Sr2YAg2 (P4/mbm)
functional: r²SCAN
volume of the unit cell: 314.6 Å³
number of atoms in the cell: 10
volume per atom: 31.46 Å³

trigonal KScCdF6 (P312, No. 149)
functional: PET-MAD-S 1.6 (machine-learned potential)
volume of the conventional unit cell: 156.4 Å³
number of formula units Z: 1
volume per atom: 17.38 Å³

Sn3N4 (I-43d)
functional: SevenNet-l3i5 (machine-learned potential)
unit-cell volume (28 atoms): 439.2 Å³

LaGeSbO6 (P312)
functional: r²SCAN
volume of the unit cell (9 atoms): 119.4 Å³
volume per atom: 13.27 Å³